[r2SCAN+rVV10] Cs2RbTl2Br7 (I4/mmm): unscreened plasma energy of the conduction electrons = 2.27 eV, minimum principal-axis bare plasma energy ħω_p,min = 0.06 eV, lowest plasmon energy = 1.38 eV, threshold photon energy ħω_ib for interband absorption = 2.07 eV, transparency bandwidth above the plasmon resonance = 0.69 eV, solar absorptivity of the opaque material = 74 %